1. Li$_2$CaPbBr$_6$ in R3: PBEsol lowest ω$_{opt}$(Γ) (< 0 if imaginary) 50.19 cm⁻¹, relative permittivity ε$_r$ (electronic contribution, averaged over directions) 4.030, isotropically averaged refractive index n(λ → ∞) 2.007, extraordinary minus ordinary refractive index -0.028